Simulation summary

A V_S center in monoclinic ordered CuAlTe1.5S0.5 (space group C2, #5) was studied in r²SCAN+rVV10 with HSE06 band edges, where its transition level ε(0/-) measured from the VBM equals 1.40 eV, its transition level ε(0/-) measured down from the CBM equals 0.66 eV, its transition level ε(-/2-) measured from the VBM equals 1.77 eV and its transition level ε(-/2-) measured down from the CBM equals 0.29 eV. Within r²SCAN+rVV10 with HSE06 band edges, a S_i center in monoclinic mercury cadmium sulfide (HgCd2S3) (space group Cc, #9) is found to have a transition level ε(2+/+) measured from the VBM of 0.32 eV, a transition level ε(2+/+) measured down from the CBM of 1.20 eV, a transition level ε(+/0) measured from the VBM of 0.60 eV and a transition level ε(+/0) measured down from the CBM of 0.93 eV. A V_Ag center in cubic barium silver antimonide (Ba2AgSb) (space group Fm-3m, #225) was studied in HSE06, where its transition level ε(+/0) measured from the VBM equals 0.48 eV and its transition level ε(+/0) measured down from the CBM equals 0.00 eV. Within r²SCAN with HSE06 band edges, a Mo_i center in layered hexagonal MgMoN2 is found to have a transition level ε(+/0) measured from the VBM of 0.65 eV and a transition level ε(+/0) measured down from the CBM of 0.60 eV. Within HSE06, an O_i center in ferroelectric orthorhombic hafnium oxide (remark: the host may rearrange around O_i(+2)) is found to have a transition level ε(2+/0) measured from the VBM of 0.94 eV and a transition level ε(2+/0) measured down from the CBM of 5.15 eV. A H_i center in rhombohedral ordered Ga0.25Al1.75O3 (space group R-3, #148) was studied in r²SCAN with HSE06 band edges (remark: further charges may be stable), where its transition level ε(+/-) measured from the VBM equals 5.12 eV and its transition level ε(+/-) measured down from the CBM equals 2.28 eV. A N_Te center in monoclinic ordered Cd0.5Zn0.5Te (space group Cm, #8) (Wyckoff position 2a (0.68, 0, 0.53)) was studied in HSE06, where its transition level ε(0/-) measured from the VBM equals 0.04 eV and its transition level ε(0/-) measured down from the CBM equals 1.79 eV. A V_S center in rhombohedral scandium indium sulfide (Sc3InS6) (space group R3, #146) (9b site (0.0, 0.69, 0.6)) was studied in r²SCAN with HSE06 band edges (remark: further charges may be stable), where its transition level ε(2+/0) measured from the VBM equals 1.66 eV and its transition level ε(2+/0) measured down from the CBM equals 0.74 eV. Within HSE06, a V_Zn center in cubic ordered ZnTe0.75Se0.25 (space group P-43m, #215) is found to have a transition level ε(-/2-) measured from the VBM of 0.60 eV and a transition level ε(-/2-) measured down from the CBM of 1.48 eV. Ge_Al-Li_Al in wurtzite aluminum nitride was studied in r2SCAN, where its transition level ε(+/0) measured from the VBM equals 0.19 eV and its transition level ε(0/-) measured from the VBM equals 0.88 eV. Within r²SCAN with HSE06 band edges, Cl on O's site in β-MgMoO4 (space group C2/m) (site 8j at 0.14 0.36 0.61) is found to have a transition level ε(+/0) measured from the VBM of 3.34 eV, a transition level ε(+/0) measured down from the CBM of 1.86 eV, a transition level ε(0/-) measured from the VBM of 4.65 eV and a transition level ε(0/-) measured down from the CBM of 0.55 eV. A V_Zr center in ordered Hf0.5Zr0.5O2 (space group Cmmm, #65) was studied in r²SCAN with HSE06 band edges, where its transition level ε(+/0) measured from the VBM equals 0.89 eV, its transition level ε(+/0) measured down from the CBM equals 4.41 eV, its transition level ε(0/-) measured from the VBM equals 1.22 eV and its transition level ε(0/-) measured down from the CBM equals 4.08 eV. Ga on Zn's site in spinel ZnGa2O4 (space group Fd-3m) was studied in r²SCAN with HSE06 band edges (remark: further charges may be stable), where its transition level ε(+/0) measured from the VBM equals 4.37 eV and its transition level ε(+/0) measured down from the CBM equals 0.03 eV. A Cd_Sc center in spinel CdSc2Se4 was studied in r²SCAN+rVV10 with HSE06 band edges, where its transition level ε(0/-) measured from the VBM equals 0.04 eV and its transition level ε(0/-) measured down from the CBM equals 1.31 eV. A S_N center in triclinic CuC3NH4I (space group P-1, #2) was studied in HSE06, where its transition level ε(+/0) measured from the VBM equals 0.09 eV, its transition level ε(+/0) measured down from the CBM equals 1.94 eV, its transition level ε(0/-) measured from the VBM equals 1.93 eV and its transition level ε(0/-) measured down from the CBM equals 0.10 eV. Within r2SCAN, C_O-Mg_In in cubic indium oxide (remark: C_O–Mg_In(+3) has rearranged away from the named sites; at or just beyond a band edge in HSE06) is found to have a transition level ε(3+/0) measured from the VBM of 2.05 eV. C on P's site in chalcopyrite Ga2AsP (space group I-42d) was studied in r²SCAN with HSE06 band edges, where its transition level ε(0/-) measured from the VBM equals 0.04 eV and its transition level ε(0/-) measured down from the CBM equals 2.02 eV. Mg on La's site in La2CuGaSe5 (space group Cmc21) (site 4a at 0 0.12 0) was studied in r²SCAN+rVV10 with HSE06 band edges, where its transition level ε(0/-) measured from the VBM equals 0.03 eV and its transition level ε(0/-) measured down from the CBM equals 1.37 eV. Within r²SCAN with HSE06 band edges, a V_O center in orthorhombic Zn2GaO2N (space group Cmc21, #36) (remark: further charges may be stable) is found to have a transition level ε(2+/0) measured from the VBM of 1.41 eV and a transition level ε(2+/0) measured down from the CBM of 1.23 eV. A V_O center in hexagonal SrZr6O2F22 (space group P63mc, #186) (on the 2b lattice site, (x, y, z) = (1/3, 2/3, 0.35)) was studied in DD-RSH-CAM (remark: further charges may be stable; The perfect crystal gains by a distortion that a defect or a carrier set off in another calculation, so it is probably unstable at 0 K, and these numbers are for the undistorted form), where its transition level ε(2+/0) measured from the VBM equals 7.68 eV and its transition level ε(2+/0) measured down from the CBM equals 1.57 eV. Within r²SCAN+rVV10 with HSE06 band edges, an As_Al center in rhombohedral barium aluminum arsenide (Ba3Al3As5) (space group R-3c, #167) (at (0.03, 0.48, 0.05), Wyckoff 36f) is found to have a transition level ε(2+/+) measured from the VBM of 0.17 eV, a transition level ε(2+/+) measured down from the CBM of 1.78 eV, a transition level ε(+/0) measured from the VBM of 0.17 eV, a transition level ε(+/0) measured down from the CBM of 1.78 eV, a transition level ε(0/-) measured from the VBM of 1.22 eV and a transition level ε(0/-) measured down from the CBM of 0.72 eV. A Sr_i center in cubic strontium titanium oxide (Sr6TiO8) (space group Fm-3m, #225) was studied in r²SCAN with HSE06 band edges (remark: further charges may be stable), where its transition level ε(2+/+) measured from the VBM equals 3.39 eV and its transition level ε(2+/+) measured down from the CBM equals 1.36 eV. Within r2SCAN, C_N-Cd_Ga in wurtzite gallium nitride is found to have a transition level ε(2+/-) measured from the VBM of 0.42 eV and a transition level ε(-/2-) measured from the VBM of 1.79 eV. Within r²SCAN+rVV10 with HSE06 band edges, a Be_Al center in rhombohedral magnesium aluminum selenide (MgAl2Se4) (space group R-3m, #166) (remark: further charges may be stable) is found to have a transition level ε(0/-) measured from the VBM of 0.61 eV and a transition level ε(0/-) measured down from the CBM of 1.47 eV. Within r²SCAN+rVV10 with HSE06 band edges, a F_Te center in monoclinic barium tin telluride (Ba5SnTe6) (space group C2/m, #12) (Wyckoff position 8j (0.24, 0.34, 0.74)) is found to have a transition level ε(+/0) measured from the VBM of 1.95 eV, a transition level ε(+/0) measured down from the CBM of 0.35 eV, a transition level ε(0/-) measured from the VBM of 2.13 eV and a transition level ε(0/-) measured down from the CBM of 0.16 eV. A V_Ga center in monoclinic CuGaTeSe (space group Cc, #9) was studied in r²SCAN+rVV10 with HSE06 band edges (remark: further charges may be stable), where its transition level ε(0/-) measured from the VBM equals 0.04 eV, its transition level ε(0/-) measured down from the CBM equals 1.32 eV, its transition level ε(-/2-) measured from the VBM equals 0.28 eV, its transition level ε(-/2-) measured down from the CBM equals 1.08 eV, its transition level ε(2-/3-) measured from the VBM equals 0.58 eV and its transition level ε(2-/3-) measured down from the CBM equals 0.78 eV. Cl on O's site in Bi14O16(SeO4)5 (space group C2) (site 4c at 0.23 0.22 0.31) was studied in r²SCAN with HSE06 band edges (remark: further charges may be stable), where its transition level ε(+/-) measured from the VBM equals 1.76 eV and its transition level ε(+/-) measured down from the CBM equals 2.10 eV. W on Zn's site in Zn3WN4 (space group Pmn21) (site 4b at 0.25 0.33 0.5) was studied in HSE06, where its transition level ε(+/0) measured from the VBM equals 2.60 eV, its transition level ε(0/-) measured from the VBM equals 2.67 eV, its transition level ε(-/2-) measured from the VBM equals 3.30 eV and its transition level ε(-/2-) measured down from the CBM equals 0.55 eV. Within r²SCAN with HSE06 band edges, a Mg_Ga center in chalcopyrite copper gallium diselenide is found to have a transition level ε(0/-) measured from the VBM of 0.05 eV and a transition level ε(0/-) measured down from the CBM of 1.30 eV. Within HSE06, P_Si-H_i in zircon-type hafnium silicate (remark: some electrons of P_Si–H_i(-4) may be the host's own) is found to have a transition level ε(2-/4-) measured from the VBM of 6.62 eV and a transition level ε(2-/4-) measured down from the CBM of 0.62 eV. A Zn_Y center in cubic yttrium oxide (space group Ia-3, #206) (Wyckoff 24d, x = 0.28, y = 0, z = 0.25) was studied in HSE06 (remark: further charges may be stable), where its transition level ε(3+/2+) measured from the VBM equals 0.39 eV, its transition level ε(3+/2+) measured down from the CBM equals 5.27 eV, its transition level ε(2+/+) measured from the VBM equals 0.60 eV, its transition level ε(2+/+) measured down from the CBM equals 5.05 eV, its transition level ε(+/-) measured from the VBM equals 1.15 eV and its transition level ε(+/-) measured down from the CBM equals 4.50 eV. A Be_i center in tetragonal strontium beryllium nitride (SrBe2N2) (space group I4/mcm, #140) was studied in HSE06 (remark: further charges may be stable), where its transition level ε(2+/+) measured from the VBM equals 2.53 eV and its transition level ε(2+/+) measured down from the CBM equals 0.53 eV.